Calculated properties

compound, space group, case, theory, median free path (heat carriers) [nm], median speed (heat carriers) [km/s], median lifetime (heat carriers) [ps]
orthorhombic NiCu2F5, Cmcm, at T = 300 K, r2SCAN+U, 9.8, 2.0, 3.3
BiIn2IrO8, Cmmm, at 300 K, r²SCAN, 57, 2.9, 18
rhombohedral In4MnMgS8, R3m, at T = 300 K, r²SCAN, 140, 2.8, 45
trigonal SrGe4O9, P321, at T = 600 K, r²SCAN, 1.5, 1.8, 0.91
monoclinic germanium monoarsenide, -, at T = 600 K, r2SCAN+rVV10, 43, 2.1, 19
ZrVO4, P2/c, at 300 K, r2SCAN+U, 25, 4.0, 5.7
orthorhombic calcium chromite, Pmmn, at T = 300 K, r2SCAN+U, 64, 4.5, 12
La3Ga5ZrO14, P321, at 300 K, r²SCAN, 5.8, 2.2, 2.6
CaYO(BO3), Pnma, at 300 K, r²SCAN, 22, 3.1, 6.0
trigonal AlZnAgF6, P-31c, at T = 300 K, r²SCAN, 6.3, 1.9, 3.6
tetragonal Mn4Sm8Ba5O21, I4/m, at T = 600 K, r2SCAN+U, 11, 2.5, 4.0
rhombohedral Cr3MnMg2S8, R-3m, at T = 300 K, r²SCAN, 100, 3.5, 24
orthorhombic calcium gallium sulfide, Fddd, at T = 300 K, r²SCAN, 38, 2.8, 12
trigonal BaPtAs2O8, P-3, at T = 300 K, r²SCAN, 15, 2.3, 6.2
rhombohedral CrIn2ScO6, R3, at T = 600 K, r2SCAN+U, 41, 3.5, 9.4
monoclinic Ni3Zn2O8, C2/m, at T = 300 K, r2SCAN+U, 95, 3.9, 22